Computed values

Within r²SCAN, Co₅Zn₄ in I4/mmm is found to have an absorption of a small sphere in water (400 to 700 nm) of 20 μm²/μm³ and an absorption of a small sphere in water (700 to 1350 nm) of 5.4 μm²/μm³.